First-principles data

compound, symmetry, functional, photon energy at which the direct absorption coefficient reaches 1 μm⁻¹ [eV], calculated E_onset − E_g [eV], photon energy at which the direct absorption coefficient reaches 10 μm⁻¹ [eV], direct optical absorption coefficient α at λ = 589 nm [per μm], photovoltaic efficiency limit of a 0.5 μm film from direct optical transitions [%]
Al₃CrS₆, "R3, #146", r2SCAN shifted to the HSE06 gap, 3.05, 0.13, 3.24, 0.00, 4.0